Computed values

According to r2SCAN, GdScB4 [P6/mmm] has an enthalpy of formation of -0.70 eV/atom.